First-principles data

Formula & Symmetry & Case & Functional & Result \\
\hline
Sr$_2$Na$_2$O$_3$ & R-3m & start: r²SCAN & GW (G0W0@r2SCAN) & calculated band-gap energy 5.41 eV \\
SiAs$_2$S$_5$ & C2 & - & r2SCAN+rVV10 & total magnetic moment per atom 0.00 μB/atom \\
CdCs$_2$I$_2$Br$_2$ & Ama2 & - & r2SCAN+rVV10 & ρ 4.27 g/cm3; energy above the convex hull of competing phases 24 meV/atom; E$_{coh}$ per atom 2.74 eV/atom \\
GaSiO$_6$P & P1 & - & DFT (r2SCAN) & atomic volume 12.8 Å^3/atom \\